r2SCAN, for one domain at 0 K gives CsNbMoO6 (space group Ima2) a size of the longitudinal piezoelectric coefficient d along c of 26.3 pC/N. r2SCAN+rVV10 gives Rb2MgGeBr6 (space group P-3m1) a volume of 32 Å³/atom. r²SCAN predicts that RbCu2S2 (space group I4/m) has a net moment of 0.0 μB/atom. r2SCAN+rVV10 gives Cs2CaHfTe4 (space group I-42m) a density of 5.01 g/cm³, an energy above competing phases of 100 meV/atom and a cohesive energy of 3.86 eV/atom. r²SCAN gives WMoC2 (space group P-6m2) a density of 12.15 g/cm³, an energy above competing phases of 2 meV/atom, a cohesive energy of 7.37 eV/atom and a states at Fermi level of 0.17 per eV per atom. r²SCAN predicts that Tl2VO2F3 (space group Cm) has a volume of 19 Å³/atom. r²SCAN predicts that TiVSn (space group P-3m1) has a largest atomic moment of 2.22 μB, a magnetisation of 0.00 T and a size of the spin polarisation at Fermi level of 0.0 %. rev-vdW-DF2 predicts that AuBrCl2 (space group C2/c) has a density of 5.22 g/cm³ and an energy above competing phases of 14 meV/atom. PBEsol predicts that rock salt SrSe (remark: without LO-TO splitting) has a top optical phonon of 137 cm-1. Measurements on it find a zone-centre TO phonon of 141 cm⁻¹. PBE gives Hf3Fe3Pb2Ge (space group P-6) a largest spin moment on one atom of 1.718 μB. a study of an altermagnet's splitting in HSE06 (with r2SCAN+U's k-mesh correction) predicts that Ni2CrF6 (space group P42/mnm) has a mean altermagnetic splitting in HSE06 of 0.037 eV. r²SCAN gives Mo2NbCN2 (space group I4mm) a density of states within about 0.2 eV of the Fermi level of 0.527 states/eV per atom, a Drude plasma energy (mean over directions) of 5.052 eV, a Drude plasma energy (in the basal plane) of 6.013 eV, a Drude plasma energy (along c) of 2.061 eV, a resistivity times mean free path, ρλ (mean over directions) of 9.065 10⁻¹⁶ Ω m² and a resistivity times mean free path, ρλ (in the basal plane) of 6.432 10⁻¹⁶ Ω m². r2SCAN linear response gives Mn5Fe2S8 (space group Pm) (transition: Curie) a Curie-Weiss temperature by linear response of -1215 K. PBEsol predicts that HfTiO4 (space group P21) (-0.8% (001) biaxial strain) has a volume of 10 Å³/atom. r2SCAN+rVV10 predicts that UTiO5 (space group Pbcm) has a net moment of 0.0 μB/atom. DD-r2SCANH with spin-orbit coupling gives RbBi2BrF6 (space group C2/m) an excess of the least direct gap over the band gap by DD-r2SCANH of 0.27 eV.